Calculated properties

formula; symmetry; functional; plasma frequency [eV]; rms Fermi velocity [×10⁵ m/s]; resistivity times mean free path [×10⁻¹⁶ Ω m²]; lowest plasma frequency [eV]; highest plasma frequency [eV]; resistivity times mean free path along best axis [×10⁻¹⁶ Ω m²]
Sc2RhZn16; R3m; r²SCAN; 3.26; 3.71; 19.2; 2.97; 3.78; 14.9